LaIrZn11 intermetallic [C2/m] was studied in DFT-r2SCAN, where its plasma frequency equals 4.06 eV, its root-mean-square Fermi velocity equals 5.84 ×10⁵ m/s, its product of electrical resistivity ρ and carrier mean free path λ equals 18.8 ×10⁻¹⁶ Ω m², its ħω_p,min equals 3.22 eV, its ħω_p (max) equals 4.58 eV and its product of resistivity and electron mean free path along the most favourable axis equals 15.8 ×10⁻¹⁶ Ω m².